Calculated properties

- Li₂SiP₂ [Cc, monoclinic]: r2SCAN+rVV10 calculated band gap 2.05 eV